Calculated properties

- cubic Laves phase LuAl2 in Fd-3m: r2SCAN with the coupling to phonons linear specific heat coefficient at the r2SCAN level 5.28 mJ/(mol K²); vs measured: Sommerfeld coefficient = 5.61 mJ/(mol K²)
- AlTi4N3 in P63/mmc: r2SCAN with the coupling to phonons linear specific heat coefficient at the r2SCAN level 2.76 mJ/(mol K²); vs measured: Sommerfeld coefficient = 8.16 mJ/(mol K²) (adiabatic calorimetry)